DFT results

When La$_{2}$NbO$_{5}$ (space group I4/m) is calculated with r2SCAN shifted to the HSE06 gap, the theoretical absorption onset energy minus bandgap is 0.01 eV, the photon energy at which the direct absorption coefficient reaches 10 μm⁻¹ is 2.49 eV, the coefficient of direct absorption for 589 nm light is 0.00 per μm and the theoretical maximum power conversion efficiency of a 0.5 μm thick solar cell from direct absorption is 12.7 %. When C$_{7}$H$_{4}$AgNO$_{2}$S$_{2}$ (space group P2$_{1}$/c) is calculated with r2SCAN+rVV10 shifted to the HSE06 gap, the theoretical absorption onset energy minus bandgap is 0.04 eV, the photon energy at which the direct absorption coefficient reaches 10 μm⁻¹ is 2.91 eV, the coefficient of direct absorption for 589 nm light is 0.00 per μm and the theoretical maximum power conversion efficiency of a 0.5 μm thick solar cell from direct absorption is 9.7 %. We ran r2SCAN shifted to the HSE06 gap on Zr2FeNiSb2 (space group I-42d) and found that its theoretical absorption onset energy minus bandgap is 0.76 eV, its photon energy at which the direct absorption coefficient reaches 10 μm⁻¹ is 1.93 eV, its coefficient of direct absorption for 589 nm light is 19 per μm and its theoretical maximum power conversion efficiency of a 0.5 μm thick solar cell from direct absorption is 13.3 %. When Na3Tl2InO6 (space group C2/m) is calculated with r2SCAN shifted to the HSE06 gap, the theoretical absorption onset energy minus bandgap is 0.67 eV, the photon energy at which the direct absorption coefficient reaches 10 μm⁻¹ is 3.40 eV, the coefficient of direct absorption for 589 nm light is 0.00 per μm and the theoretical maximum power conversion efficiency of a 0.5 μm thick solar cell from direct absorption is 6.6 %. We ran r2SCAN+rVV10 shifted to the HSE06 gap on AgI$_{4}$ (space group P1) and found that its theoretical absorption onset energy minus bandgap is 0.29 eV, its photon energy at which the direct absorption coefficient reaches 10 μm⁻¹ is 2.24 eV and its theoretical maximum power conversion efficiency of a 0.5 μm thick solar cell from direct absorption is 19.0 %. We ran r2SCAN shifted to the HSE06 gap on NaAgF$_{3}$ (space group P2$_{1}$/c) and found that its theoretical absorption onset energy minus bandgap is 0.12 eV, its photon energy at which the direct absorption coefficient reaches 10 μm⁻¹ is 2.86 eV, its coefficient of direct absorption for 589 nm light is 0.00 per μm and its theoretical maximum power conversion efficiency of a 0.5 μm thick solar cell from direct absorption is 8.1 %. When Na$_{3}$LaBi$_{2}$S$_{6}$ (space group C2/m) is calculated with r2SCAN shifted to the HSE06 gap+SOC, the theoretical absorption onset energy minus bandgap is 0.17 eV, the photon energy at which the direct absorption coefficient reaches 10 μm⁻¹ is 2.62 eV, the coefficient of direct absorption for 589 nm light is 0.00 per μm and the theoretical maximum power conversion efficiency of a 0.5 μm thick solar cell from direct absorption is 12.2 %. We ran r2SCAN+U+rVV10 shifted to the HSE06 gap on TiRuCl$_{6}$ (space group P31m) and found that its theoretical absorption onset energy minus bandgap is 0.10 eV, its photon energy at which the direct absorption coefficient reaches 10 μm⁻¹ is 2.44 eV, its coefficient of direct absorption for 589 nm light is 0.00 per μm and its theoretical maximum power conversion efficiency of a 0.5 μm thick solar cell from direct absorption is 12.3 %. We ran r2SCAN+rVV10 shifted to the HSE06 gap on C$_{22}$H$_{24}$N$_{4}$O$_{4}$Zn (space group P$\bar{1}$) and found that its theoretical absorption onset energy minus bandgap is 0.00 eV, its photon energy at which the direct absorption coefficient reaches 10 μm⁻¹ is 3.84 eV, its coefficient of direct absorption for 589 nm light is 0.00 per μm and its theoretical maximum power conversion efficiency of a 0.5 μm thick solar cell from direct absorption is 9.9 %. We ran r2SCAN shifted to the HSE06 gap on YPuO$_{2}$Te (space group I4mm) and found that its theoretical absorption onset energy minus bandgap is 0.40 eV, its photon energy at which the direct absorption coefficient reaches 10 μm⁻¹ is 2.52 eV, its coefficient of direct absorption for 589 nm light is 0.00 per μm and its theoretical maximum power conversion efficiency of a 0.5 μm thick solar cell from direct absorption is 12.8 %. When lead dioxide (PbO$_{2}$) (space group I4$_{1}$/amd) is calculated with r2SCAN shifted to the HSE06 gap, the theoretical absorption onset energy minus bandgap is 0.93 eV, the photon energy at which the direct absorption coefficient reaches 10 μm⁻¹ is 2.09 eV, the coefficient of direct absorption for 589 nm light is 10 per μm and the theoretical maximum power conversion efficiency of a 0.5 μm thick solar cell from direct absorption is 8.7 %. We ran r2SCAN shifted to the HSE06 gap+SOC on Fr3KPo2 (space group P-4m2) and found that its theoretical absorption onset energy minus bandgap is 0.38 eV, its photon energy at which the direct absorption coefficient reaches 10 μm⁻¹ is 2.65 eV, its coefficient of direct absorption for 589 nm light is 5.7 per μm and its theoretical maximum power conversion efficiency of a 0.5 μm thick solar cell from direct absorption is 21.7 %.